Calculated properties

orthorhombic Bi2Au4O5 in Pnna by r²SCAN => crystallographic density D_x 11.47 g cm⁻³, ΔE vs. competing phases 127 meV atom⁻¹, crystal binding energy relative to isolated atoms 3.49 eV/atom